r²SCAN gives AlYSi [I4₁md, tetragonal] an average net Bader charge per Y atom of 1.56 e, an average net Bader charge per Al atom of 1.12 e and an average net Bader charge per Si atom of -2.69 e. r2SCAN with HSE06 band edges predicts that an iron-on-zinc substitution (FeZn) in ZnCa₂O₃ [Cmc2₁, orthorhombic] (remark: further charges may be stable) has a zero-phonon transition energy for hole capture by the q = 0 defect of 3.08 eV, a reorganisation energy λ for hole capture by a centre of charge 0 of 1.08 eV, a mean phonon energy ħω for hole capture at q = 0 of 60 meV, a Huang–Rhys factor (lower bound) for hole capture in the 0 charge state of 18.0, a classical activation barrier to radiationless hole capture at a centre of charge 0 of 0.92 eV and an emission maximum assuming radiative hole capture by a center of charge 0 of 2.00 eV. r2SCAN with HSE06 band edges gives a lithium-on-beryllium substitution (LiBe) in Be₂ZnS₃ [Fdd2, orthorhombic] (at (0, 0, 0.5), Wyckoff 8a) (remark: further charges may be stable) a transition level ε(0/−) measured from the VBM of 0.46 eV and a transition level ε(0/−) measured down from the CBM of 3.64 eV. DD-RSH-CAM gives a selenium-on-arsenic substitution (SeAs) in SnSr₃As₄ [Pnma, orthorhombic] (Wyckoff position 4c at (0.18, 0.25, 0.79)) (remark: further charges may be stable) a transition level ε(+/0) measured from the VBM of 1.17 eV and a transition level ε(+/0) measured down from the CBM of 0.01 eV. PBEsol+D3(BJ) predicts that Ga2AlP3 [Cm] (Cm order with 44% unlike pairs) has an average volume per atom of 20.1 Å^3/atom. r²SCAN gives RuY₂Si₂ [C2/m, monoclinic] an elastic stiffness constant C11 of 167 GPa, an elastic stiffness constant C12 of 75.8 GPa, an elastic stiffness constant C13 of 52.1 GPa, an elastic stiffness constant C22 of 193 GPa, an elastic stiffness constant C23 of 73.4 GPa and an elastic stiffness constant C33 of 218 GPa. r²SCAN gives HfTaNb6 [Amm2] a CIE L* of 77, a colour parameter a* of 6, a b* of 0.00 and a chroma (C*ab) of 6. r²SCAN gives V₆Ta₇ [R-3m, rhombohedral] an elongation of the equilibrium morphology of 1, a flatness of the minimum-surface-energy crystal shape of 1.02, a Wulff area fraction of the main facet family of 24 %, a ⟨γ⟩_Wulff of 2.80 J m⁻², a nanoparticle formation energy (size 5 nm) of 0.284 eV atom⁻¹ and an equilibrium crystal shape (ECS) sphericity Ψ of 0.98. r²SCAN gives V3CrAl2 [Cmmm] a bulk modulus of 107 GPa. r²SCAN gives ordered Ta₀.₃₇₅Nb₀.₆₂₅N [P3m1, trigonal] an average volume per atom of 10.8 Å^3/atom. r²SCAN predicts that the (100) surface of Zr3Si2 [P4/mbm] has a work function Φ of 3.63 eV. r2SCAN+rVV10 gives Sb₄SiTe₇ [P-3m1, trigonal] a me* (DOS) of 1.7 mₑ, an effective density of states at the conduction band edge at 300 K of 5.5e+19 cm^-3, an energy offset of the second conduction band from the first of 0.00 eV, a hole effective mass of 0.083 mₑ, an effective hole mass for density of states calculations of 0.093 mₑ and a NV (300 K) of 7.1e+17 cm^-3. r2SCAN with spin–orbit coupling predicts that CrK₂O₃ [C2/c, monoclinic] has a Cr orbital moment for magnetization along the b axis of -0.030 μB. r²SCAN predicts that Ga₂Ag₄Y₃ [C2/m, monoclinic] has a modulus of rigidity of 34.2 GPa, a Young's modulus E of 89.5 GPa, a Poisson's ratio of 0.31, a mass density of 7.20 g/cc, an incompressibility K of 73.7 GPa and a universal elastic anisotropy index of 0.27. r2SCAN shifted to the HSE06 gap predicts that Ta₃PuTl₂O₁₂ [R-3m, rhombohedral] has a theoretical absorption onset energy minus bandgap of 0.38 eV, a threshold energy for direct absorption of 10 per micrometer of 3.17 eV, a direct contribution to the absorption coefficient at 589 nm of 0.00 per μm and an ideal PCE at 0.5 μm absorber thickness (direct transitions only) of 6.4 %. HSE06 gives cubic lead titanate [Pm-3m, cubic] a theoretical energy gap of 2.72 eV. DD-RSH-CAM predicts that Cd on Rb's site in CsRb2CdH5 [I4/mcm] has a transition level ε(+/−) measured from the VBM of 3.41 eV and a transition level ε(+/−) measured down from the CBM of 1.86 eV. evGW@r2SCAN predicts that ScCuSeTe [R-3m] has a theoretical energy gap of 1.86 eV. r2SCAN+U gives MgFeVP₄O₁₄ [P1, triclinic] (remark: Some of its fitted couplings may be false, so none of these values can be relied on) a Néel point of 8.7 K, a magnetic ordering temperature in the mean-field approximation of 14 K, an asymptotic Curie temperature of -11 K, a bandwidth of the spin-wave dispersion of 3.3 meV, a maximum magnon velocity of 1.1 km s⁻¹ and a lowest magnon velocity of 0.25 km s⁻¹. r²SCAN predicts that VNaCs₂O₄ [P2₁/m, monoclinic] (T = 300 K) has a lattice thermal conductivity of 0.90 W/(m K), an isotopically pure κph of 0.90 W/(m K), a κ_lat (grain size 100 nm) of 0.76 W/(m K), a lattice thermal diffusivity of 0.51 mm²/s, a CV of 1.76 MJ/(m³ K) and an anharmonic linewidth/frequency (heat-capacity-weighted, %) of 6.0. r²SCAN gives LuCr2Si2 [I4/mmm] an unscreened Drude plasma frequency ħω_p of 3.12 eV, a minimum unscreened plasma energy over polarizations of 2.67 eV, a lowest volume plasmon energy Ep of 17.97 eV, a fraction of incident sunlight absorbed by an opaque specimen of 50 %, a luminous transmittance T_lum for a 10 nm thin film of 24 % and a width of the hyperbolic frequency range of 0.00 eV. r2SCAN+U predicts that LiNpO₆P [P-1, triclinic] has a Vzz(Li) of 0.074 ×10²¹ V/m², an asymmetry parameter of the electric field gradient at Li of 0.97, a size of the Li NMR quadrupolar coupling CQ of 0.072 MHz, a maximum lithium nuclear quadrupole resonance (NQR) frequency of 0.041 MHz, a Vzz(P) of -0.42 ×10²¹ V/m² and an asymmetry parameter of the electric field gradient at P of 0.63. r²SCAN gives Ca₂CN₂H₂ [P-3m1, trigonal] (at the lattice parameters of Sr₂CN₂H₂) a hole effective mass mh* harmonically averaged over directions of 1.411 mₑ, a modulus of rigidity (Hill average) of 19.37 GPa, a Hill Young's modulus EH of 45.60 GPa, a second-order elastic constant C11 of 47.22 GPa and a second-order elastic constant C12 of 8.29 GPa. Experimentally, Pb5S2I6 (C2/m) has an optical gap of 2.0 eV (approximate value, reflection spectra). PBE0 gives Pb₅S₂I₆ [C2/m, monoclinic] a theoretical energy gap of 3.21 eV. r²SCAN gives In₃TaZr₁₂ [P4/mmm, tetragonal] a D(EF) with spin-orbit interaction of 0.91 per eV per atom. HSE06 predicts that Na3Cu3As2 [R-3m] has a theoretical energy gap of 0.93 eV. PET-MAD-S 1.6 (machine-learned potential) gives GaIn₃P₃Sb [Pm, monoclinic] a modulus of rigidity (Hill average) of 29.16 GPa, a Hill Young's modulus EH of 75.16 GPa, a VRH Poisson's ratio of 0.289, a Vickers hardness predicted by an empirical model of 4.404 GPa, a longitudinal acoustic velocity (polycrystalline average) of 4.459 km s⁻¹ and a vt (polycrystal) of 2.431 km s⁻¹. r2SCAN+rVV10 gives hexagonal TaS₂(0001)/hexagonal MoN(11-20) an interface separation energy of 1.75 J m⁻², a shortest nearest-neighbour distance across the interface of 2.40 Å and a work function of TaS₂ minus that of MoN of 1.98 eV. r²SCAN gives CsO2 [C2/m] a me* (DOS) of 2.0 mₑ, an effective density of states at the conduction band edge at 300 K of 7.1e+19 cm^-3, a ΔE to next CB (same spin) of 4.69 eV, an absolute energy difference between the majority- and minority-spin conduction band edges of 3.40 eV, a hole effective mass of 5.2 mₑ and an effective hole mass for density of states calculations of 4.2 mₑ. r2SCAN+rVV10 predicts that AgNI [P21/c] has an energy above the convex hull of 23 meV per atom, an atomization energy per atom of 3.31 eV atom⁻¹, a mass density of 4.86 g/cc and an energy of formation including the spin-orbit interaction of -0.164 eV atom⁻¹. r²SCAN predicts that a film of Hf₀.₇Si₀.₃O₂ on GaN (remark: a learned potential made the glass) has a mass density of the insulator of 6.655 g/cc and an electronic contribution to the insulator's dielectric constant of 3.374. r²SCAN predicts that Bi₂IrRhHf₂ [Pm, monoclinic] has an E_f of -0.72 eV atom⁻¹.